Computed values

## AgCuO8Re2 (C2/m)
r2SCAN+rVV10 results
volume: 15 Å³ per atom